Computed values

- AlAsO$_3$ (#148): r2SCAN+rVV10 highest phonon frequency ω$_{max}$ 854 cm⁻¹, highest zone-center longitudinal optical phonon frequency 854 cm⁻¹, phonon band centre 438 cm⁻¹, first-moment Debye temperature 840 K, largest gap in the vibrational density of states (VDOS) 17 cm⁻¹, vibrational zero-point energy 81.5 meV/atom
- YZnAsO (P4/nmm): r2SCAN highest phonon frequency ω$_{max}$ 580 cm⁻¹, highest zone-center longitudinal optical phonon frequency 560 cm⁻¹, phonon band centre 218 cm⁻¹, first-moment Debye temperature 419 K, largest gap in the vibrational density of states (VDOS) 71 cm⁻¹, vibrational zero-point energy 40.6 meV/atom
- Na$_4$TiO$_4$ (#2): r2SCAN highest phonon frequency ω$_{max}$ 810 cm⁻¹, highest zone-center longitudinal optical phonon frequency 810 cm⁻¹, phonon band centre 307 cm⁻¹, first-moment Debye temperature 588 K, largest gap in the vibrational density of states (VDOS) 249 cm⁻¹, vibrational zero-point energy 57.0 meV/atom
- SrRhF6 (P-1): r2SCAN highest phonon frequency ω$_{max}$ 664 cm⁻¹, highest zone-center longitudinal optical phonon frequency 652 cm⁻¹, phonon band centre 284 cm⁻¹, first-moment Debye temperature 545 K, largest gap in the vibrational density of states (VDOS) 154 cm⁻¹, vibrational zero-point energy 52.8 meV/atom
- SrMg14FeO16 (Pmmm): r2SCAN+U highest phonon frequency ω$_{max}$ 798 cm⁻¹, highest zone-center longitudinal optical phonon frequency 745 cm⁻¹, phonon band centre 361 cm⁻¹, first-moment Debye temperature 692 K, largest gap in the vibrational density of states (VDOS) 9 cm⁻¹, vibrational zero-point energy 67.1 meV/atom
- Mn$_2$VSe$_4$ (#12): r2SCAN highest phonon frequency ω$_{max}$ 243 cm⁻¹, phonon band centre 148 cm⁻¹, first-moment Debye temperature 283 K, largest gap in the vibrational density of states (VDOS) 0 cm⁻¹, vibrational zero-point energy 27.4 meV/atom, c$_v$ at 298 K 0.349 kJ/(kg K)
- Cd2GeSiP4 (I-4): r2SCAN highest phonon frequency ω$_{max}$ 480 cm⁻¹, highest zone-center longitudinal optical phonon frequency 480 cm⁻¹, phonon band centre 243 cm⁻¹, first-moment Debye temperature 466 K, largest gap in the vibrational density of states (VDOS) 63 cm⁻¹, vibrational zero-point energy 45.2 meV/atom
- Ca$_2$Mg$_2$As$_2$O (#139): r2SCAN highest phonon frequency ω$_{max}$ 468 cm⁻¹, highest zone-center longitudinal optical phonon frequency 468 cm⁻¹, phonon band centre 221 cm⁻¹, first-moment Debye temperature 424 K, largest gap in the vibrational density of states (VDOS) 0 cm⁻¹, vibrational zero-point energy 41.1 meV/atom
- Cr4GeSe8 (F-43m): r2SCAN (remark: may be too low, without LO-TO splitting) highest phonon frequency ω$_{max}$ 296 cm⁻¹
- HoSF (P4/nmm): r2SCAN highest phonon frequency ω$_{max}$ 435 cm⁻¹, highest zone-center longitudinal optical phonon frequency 431 cm⁻¹, phonon band centre 222 cm⁻¹, first-moment Debye temperature 427 K, largest gap in the vibrational density of states (VDOS) 8 cm⁻¹, vibrational zero-point energy 41.4 meV/atom
- Ba$_2$GaSbO$_6$ (#225): r2SCAN highest phonon frequency ω$_{max}$ 720 cm⁻¹, phonon band centre 301 cm⁻¹, first-moment Debye temperature 578 K, largest gap in the vibrational density of states (VDOS) 67 cm⁻¹, vibrational zero-point energy 56.0 meV/atom, c$_v$ at 298 K 0.364 kJ/(kg K)
- beta-InSe (P63/mmc): r2SCAN+rVV10 highest phonon frequency ω$_{max}$ 229 cm⁻¹, phonon band centre 131 cm⁻¹, first-moment Debye temperature 252 K, largest gap in the vibrational density of states (VDOS) 38 cm⁻¹, vibrational zero-point energy 24.4 meV/atom, c$_v$ at 298 K 0.247 kJ/(kg K); vs experimental value: InSe (hexagonal): Debye temperature = 190 K